Calculated properties

| crystal | space group | method | volume of the conventional unit cell (Z = 4) [Å³] |
|---|---|---|---|
| LiNiAl2 | Fm-3m | DFT (r2SCAN) | 198.9 |